Compound, Space group, System, Theory, Result
Y4AsBiSb2, "Cmmm, no. 65", "-3.6% biaxial strain in the (001) plane, other dimensions held", r2SCAN, lowest optical-branch frequency at the BZ center (negative for an imaginary mode) 67.92 cm^-1
Ta2Ag, "P4/nmm, no. 129", -, PBEsol, lowest optical-branch frequency at the BZ center (negative for an imaginary mode) 80.59 cm^-1
Na2TlInF6, "R3, no. 146", -, PBEsol, lowest optical-branch frequency at the BZ center (negative for an imaginary mode) 51.55 cm^-1; mean electronic dielectric constant ε∞ 2.483; directionally averaged long-wavelength refractive index 1.576; linear birefringence (e-ray index minus o-ray index) -0.007
gallium monochloride, "Cmcm, no. 63", -, optB88-vdW, lowest optical-branch frequency at the BZ center (negative for an imaginary mode) 38.35 cm^-1
MgLaScIn, "F-43m, no. 216", -, PET-OMAD-S (machine-learned potential), lowest optical-branch frequency at the BZ center (negative for an imaginary mode) 124.3 cm^-1